Sc4Zr3O12 (space group P-1); a fit to the RPA's screening (on r²SCAN's bands); screening wave vector: 1.45 Å⁻¹
Be₂ZnSe₃ (space group Imm2); a fit to the RPA's screening (on r²SCAN's bands); screening wave vector: 1.26 Å⁻¹
Zn2TeS (space group R3m); a fit to the RPA's screening (on r²SCAN's bands); screening wave vector: 1.23 Å⁻¹
NaNbO2 (space group P63/mmc); a fit to the RPA's screening (on r²SCAN's bands); screening wave vector: 1.39 Å⁻¹
Na₄AlHfSi₂O₁₂P (space group Cc); a fit to the RPA's screening (on r²SCAN's bands); screening wave vector: 1.36 Å⁻¹
BaThN2 (space group P63/mmc); a fit to the RPA's screening (on r²SCAN's bands); screening wave vector: 1.35 Å⁻¹
GeO₂ (space group I4/m); a fit to the RPA's screening (on r²SCAN's bands); screening wave vector: 1.43 Å⁻¹
ThOS (space group P4/nmm); a fit to the RPA's screening (on r²SCAN's bands); screening wave vector: 1.41 Å⁻¹
MgAg₂GeTe₄ (space group I4̄); a fit to the RPA's screening (on r²SCAN's bands); screening wave vector: 1.13 Å⁻¹
BeGa2O4 (space group Fd-3m); a fit to the RPA's screening (on r²SCAN's bands); screening wave vector: 1.52 Å⁻¹